Calculated properties

- Pb₀.₄₈₉Ca₀.₅₁₁Se in Fm3̄m, random solid solution: r2SCAN+rVV10 mixing energy 17.6 meV/atom, interaction parameter 0.141 eV per shared site, density 6.06 g/cm³, volume above Vegard's law 0.8 %
- Mg₀.₈₇₅Ni₀.₁₂₅S in Fm3̄m, random solid solution: DFT (r2SCAN) mixing energy 22.2 meV/atom, interaction parameter 0.406 eV per shared site, net spin moment 0.00 μB/atom, density 2.93 g/cm³, volume above Vegard's law 0.4 %
- Ni₀.₇₅Ca₀.₂₅Nb₂O₆ in Pbcn, random solid solution: r2SCAN+U mixing energy 13.9 meV/atom, interaction parameter 0.665 eV per shared site, net spin moment 0.17 μB/atom, density 5.35 g/cm³, volume above Vegard's law 0.5 %
- Sr₀.₂₅Ca₀.₇₅V₃O₇ in Pnma, random solid solution: r2SCAN+U mixing energy 2.4 meV/atom, interaction parameter 0.139 eV per shared site, net spin moment 0.00 μB/atom, density 3.63 g/cm³, volume above Vegard's law -0.4 %
- Hg₀.₂₅₇Zn₀.₇₄₃Se in F4̄3m, random solid solution: r2SCAN+rVV10 mixing energy 11.0 meV/atom, interaction parameter 0.115 eV per shared site, density 6.21 g/cm³, volume above Vegard's law -0.3 %
- ZnSiAs1.5P0.5 in I-42d, random alloy: DFT (r2SCAN) mixing energy 5.2 meV/atom, interaction parameter 0.055 eV per shared site, density 4.42 g/cm³, volume above Vegard's law -0.1 %
- Ni₃Ge₀.₂₅Fe₀.₇₅ in Pm3̄m, random solid solution: DFT (r2SCAN) mixing energy 11.7 meV/atom, interaction parameter 0.250 eV per shared site, net spin moment 1.06 μB/atom, density 8.98 g/cm³, volume above Vegard's law 0.2 %
- Gd₀.₇₅Y₁.₂₅WO₆ in P2₁2₁2₁, random solid solution: DFT (r2SCAN) mixing energy 0.9 meV/atom, interaction parameter 0.017 eV per shared site, density 7.13 g/cm³, volume above Vegard's law 0.0 %
- Ti₃Te₃Se in C2/m, random solid solution: r2SCAN+rVV10 mixing energy 16.5 meV/atom, interaction parameter 0.154 eV per shared site, net spin moment 0.15 μB/atom, density 6.12 g/cm³, volume above Vegard's law 0.5 %
- Mn₀.₂₅Hf₀.₇₅CoGe in Pnma, random solid solution: DFT (r2SCAN) mixing energy 20.8 meV/atom, interaction parameter 0.333 eV per shared site, net spin moment 0.58 μB/atom, density 10.48 g/cm³, volume above Vegard's law 1.3 %